Calculated properties

monoclinic N2O4 [P21/c, no. 14] | rev-vdW-DF2 | E_f -0.29 eV per atom
Hf2TaAlB8 [P6/mmm] | DFT-r2SCAN | E_f -0.69 eV per atom
Cd2SnPbP3Bi [P1, no. 1] | DFT-r2SCAN | E_f -0.01 eV per atom
ZnGaON [Pmc21, no. 26] | DFT-r2SCAN | E_f -1.08 eV per atom
Mg6RhPt5 [Cmmm, no. 65] | DFT-r2SCAN | E_f -0.85 eV per atom
Cu3Co2RhO6 [C2/m, no. 12] | r2SCAN+U | E_f -0.99 eV per atom
Pt2Zr2O [P4/mmm, no. 123] | DFT-HSE06 (remark: doubtful: it includes the strain energy of another functional's geometry) | E_f -1.27 eV per atom
Cs3RbNa2Bi2 [P3m1, no. 156] | r2SCAN+rVV10 | E_f -0.52 eV per atom
Cs2H3AsSeO8 [P-1] | DFT-r2SCAN | E_f -1.34 eV per atom
YbPtAs [P63/mmc, no. 194] | DFT-r2SCAN | E_f -1.22 eV per atom
Ca5Ag4Zn [P4/mmm, no. 123] | DFT-r2SCAN | E_f -0.26 eV per atom
AuSb2As [Pmm2, no. 25] | DFT-r2SCAN | E_f -0.01 eV per atom
tetragonal LaC2 [I4/mmm] | B3LYP | E_f -0.33 eV per atom; vs observed: formation enthalpy = -17 kcal/mol, or -0.246 eV/atom (298 K)
Pt2NiAuAl6 [P3m1, no. 156] | DFT-PBEsol | E_f -0.75 eV per atom
Ga2Al2N3P [R3m, no. 160] | PET-MAD-S 1.6 (machine-learned potential) | E_f -0.84 eV per atom
CaCr2Ga9 [P6/mmm, no. 191] | DFT-PBE | E_f -0.12 eV per atom
SrSc2W4Sb [Cmcm, no. 63] | DFT-r2SCAN | E_f -0.30 eV per atom
AuPdIn [C2/m] | MACE-MPA-0 (machine-learned potential) | E_f -0.35 eV per atom
VPd2Ag [P4/mmm] | PET-OMAD-S (machine-learned potential) | E_f -0.18 eV per atom
Na2HgSiSe4 [I-4, no. 82] | r2SCANh | E_f -0.83 eV per atom
Ba5Mg2In [Pbam, no. 55] | DFT-r2SCAN | E_f -0.16 eV per atom
Ca2LaMn2O7 [Cmcm, no. 63] | r2SCAN+U | E_f -2.88 eV per atom
CrGe [P213, no. 198] | DFT-r2SCAN | E_f 0.06 eV per atom
CaAuAl [P21/m, no. 11] | DFT-r2SCAN | E_f -0.72 eV per atom